Computed values

r2SCAN meta-GGA run on BiBO₃ in P2₁/c finished: magnetic moment per formula unit = 0.00 μB
HSE03 run on Co₃Pd₂Pt₃ in P3m1 (remark: another spin order may be lower) finished: total magnetic moment = 8.06 μB per formula unit
DFT-LDA run on Fe₂As in P4/nmm (remark: other calculations of this phase find no net moment) finished: total spin moment per formula unit = 2.95 μB
r2SCAN meta-GGA run on BaAg₂Te₂ in Pnma finished: net moment = 0.00 μB/formula unit
GGA-PBE run on lithium azide (LiN₃) in C2/m finished: magnetic moment = 0.00 μB per formula unit
TPSS run on CoMn in P3m1 (remark: another spin order may be lower) finished: magnetic moment = 1.56 μB/formula unit
r2SCAN meta-GGA run on Ba4Ru3O12 in R-3m (remark: the magnetic order is undecided) finished: magnetic moment = 2.00 μB/formula unit
r2SCAN meta-GGA run on BiNbO₄ in P1̄ finished: magnetic moment = 0.00 μB per formula unit
HSE06 hybrid DFT run on 1T-VTe₂ (remark: other calculations of this phase find no net moment) finished: magnetic moment per formula unit = 1.53 μB
HSE06 hybrid DFT run on Fe₂MnPd in Fm3̄m finished: magnetic moment = 10.61 μB per formula unit
r2SCAN meta-GGA run on Hg₄Cd₆S₉ in C2 finished: magnetic moment = 0.00 μB per formula unit
r2SCAN+rVV10 run on Sn₈Te₇Se in R3m finished: magnetic moment = 0.00 μB per formula unit
DFT-LDA run on Mn₆AgZnN₂ in P4/mmm (remark: another spin order may be lower) finished: total magnetic moment = 8.68 μB per formula unit
r2SCAN meta-GGA run on ScAl₂Ge₂ in P3̄m1 finished: total spin moment per formula unit = 0.00 μB
DFT-LDA run on VCr₂Pt₈ in Immm (remark: other calculations of this phase find no net moment) finished: total spin moment = 4.79 μB/formula unit
r2SCAN+rVV10 run on PNO₅ in P2₁2₁2₁ finished: magnetic moment = 0.00 μB/formula unit
r2SCAN+U run on FeTe₆O₁₃ in R3̄ finished: magnetic moment per formula unit = 0.00 μB
DFT-LDA run on Hf₃BN₂ in Immm finished: total spin moment per formula unit = 0.00 μB
r2SCAN+rVV10 run on NaSn₂S in R3̄m finished: magnetic moment = 0.00 μB per formula unit
r2SCAN meta-GGA run on Pt₂WO₅ in I4₁/a finished: total magnetic moment per formula unit = 0.00 μB
r2SCAN meta-GGA run on LaAgO₂ in R3̄m finished: magnetic moment = 0.00 μB/formula unit
r2SCAN+rVV10 run on Rb₂CuAuBr₆ in I4/mmm finished: net moment per formula unit = 0.00 μB
r2SCAN meta-GGA run on YCu₂HgP₂ in P3̄m1 finished: magnetic moment = 0.00 μB per formula unit
BLYP run on FeMn4Ni4 in I4/mmm (remark: not the ground state; doubtful) finished: total magnetic moment per formula unit = 0.21 μB
HSE06 hybrid DFT run on Fe2GeO4 in Fd-3m finished: magnetic moment = 0.00 μB per formula unit
HSE06 hybrid DFT run on Ba2Cu2ZrS5 in C2/m finished: magnetic moment = 0.00 μB per formula unit
r2SCAN meta-GGA run on LuNi₅P₃ in Cmcm finished: magnetic moment = 0.00 μB/formula unit
rev-vdW-DF2 run on RaAc₂Te₃S₃ in Pmmn finished: total magnetic moment = 0.00 μB/formula unit
HSE06 hybrid DFT run on Ba₅OS₄ in I4 finished: total spin moment per formula unit = 0.00 μB
r2SCAN+U run on Be₄Al₅V₃O₁₆ in P2₁/m finished: net moment per formula unit = 0.00 μB
HSE06 hybrid DFT run on chalcopyrite ZnSiAs₂ finished: total spin moment = 0.00 μB/formula unit
r2SCAN meta-GGA run on YCrGa₅ in P4/mmm finished: magnetic moment = 2.91 μB/formula unit